When 2-MnP4 (space group P-1) is calculated with PBEsol, the conventional cell volume is 141.7 Å³ and the number of formula units Z is 2.
When BeCd2Hg2Se5 (space group I-4m2) is calculated with r2SCAN+SOC, the conventional cell volume (Z = 2) is 527.2 Å³.
When Zn3SSeTe (space group Imm2) is calculated with PET-OMat-S (machine-learned potential), the conventional cell volume is 291.7 Å³ and the number of formula units Z is 2.
We ran r2SCAN+rVV10 on Pb27Ti2TaO33 (space group P1) and found that its volume of the unit cell is 1135 Å³ and its number of atoms in the cell is 63.
We ran PBE on monoclinic YAl5N6 (space group No. 12) and found that its unit cell volume (24 atoms) is 231.8 Å³.
We ran r²SCAN on LuYS3 (space group Cmcm) and found that its unit cell volume (Z = 4) is 440.0 Å³.
When hexagonal titanium orthosilicate (TiSiO4) (space group No. 186) is calculated with MACE-MPA-0 (machine-learned potential), the unit cell volume is 250.1 Å³ and the number of atoms in the cell is 12.
When PbBi2TiO6 (space group R3) is calculated with MACE-MPA-0+D3(BJ) (machine-learned potential), the conventional cell volume (hexagonal axes) is 453.9 Å³, the number of formula units Z is 3 and the volume per atom is 15.13 Å³.